Computed values

compound; space group; method; energy separation between the two highest valence bands [eV]
SrSn₄Se₅; Immm, orthorhombic; r2SCAN+rVV10; 0.69
SrSn₂Br₆·5H₂O; C2/c, monoclinic; r2SCAN+rVV10; 0.00
C₄H₁₄Cl₂N₂O₆Zn; C2/c, monoclinic; r2SCAN+rVV10; 0.00
BaHo₂S₄; Pnma, orthorhombic; r2SCAN+rVV10; 0.01
CsAlP2Se3S4; C2; r2SCAN+rVV10; 0.12
RaSrCaSeO₆; F-43m, cubic; r²SCAN; 0.00
C₁₀H₁₄LiN₅O₃; P-1, triclinic; r2SCAN+rVV10; 0.00
Rb₃NbTe₃Se; R3m, rhombohedral; r2SCAN+rVV10; 0.23